[HISS] Ni5 Sb1 (space group Cmmm): cell volume = 138.8 Å³, number of formula units Z = 2
[rMS-RPBEl] Br6 Sn1 Zn1 (space group R-3): cell volume (hexagonal axes) = 747.1 Å³, number of atoms in the cell = 24, volume per atom = 31.13 Å³